Calculated properties

B2 CoGa (space group Pm-3m) | DFT-PBEsol | conventional cell volume (Z = 1) 23.25 Å³ | volume per atom 11.63 Å³